Simulation summary

* CsAuI2Cl (I4/mmm): DFT (r2SCAN) unit-cell volume 777.0 Å³, number of formula units Z 4